tetragonal LuVO₄(100) on a hexagonal GaS(0001) substrate | r²SCAN+rVV10 | work of separation W_sep: 0.33 J/m² | shortest distance across the interface: 2.96 Å | interface dipole potential step ΔV: 0.16 eV
β-ZrMo₂O₈(001) on a rhombohedral Ba₂NF(101̄4) substrate | r²SCAN+rVV10 | work of separation W_sep: 1.73 J/m² | shortest distance across the interface: 1.77 Å | interface dipole potential step ΔV: 3.28 eV